CaMg5N2Bi2 (I4/mmm) by DFT-HSE06 (remark: doubtful: it includes the strain energy of another functional's geometry) → energy relative to the composition-weighted average of Ca3NBi and Mg3NBi in their Pm-3m forms 12.89 meV atom⁻¹